Computed values

Task: estimate the HSE06 result for HfMoO₄ (C2/m, no. 12).
Answer: calculated smallest direct band-gap energy E_g,dir 1.78 eV

Q: What does HSE06 give for Mg2Pb (Fm-3m)?
A: The calculated smallest direct band-gap energy E_g,dir is 0.61 eV.

Task: estimate the HSE06 result for LiTlNd₂Mo₄O₁₆ (C2/c, no. 15) (remark: 4f levels left out).
Answer: calculated smallest direct band-gap energy E_g,dir 3.87 eV, calculated fundamental gap including spin–orbit effects 3.81 eV and calculated E_g^dir (with SOC) 3.86 eV

Task: estimate the HSE06 result for Rb2Cd(CO3)2 (R-3m).
Answer: calculated smallest direct band-gap energy E_g,dir 4.67 eV and calculated fundamental gap including spin–orbit effects 4.67 eV

Q: What does HSE06 give for PrBr₂ (R3m, no. 160) (remark: 4f levels left out)?
A: The calculated smallest direct band-gap energy E_g,dir is 1.54 eV.

Task: estimate the GW (G₀W₀@r²SCAN) result for rhombohedral GST124.
Answer: calculated smallest direct band-gap energy E_g,dir 0.57 eV, quasiparticle weight at the valence band maximum 0.76 and quasi-particle pole strength at the conduction band bottom 0.76

Task: estimate the HSE06 result for Mg₃FeCl₈ (C2/m, no. 12).
Answer: calculated smallest direct band-gap energy E_g,dir 3.90 eV

Task: estimate the HSE06 result for Ba₅Bi₃ (P6₃/mcm, no. 193).
Answer: calculated smallest direct band-gap energy E_g,dir 0.20 eV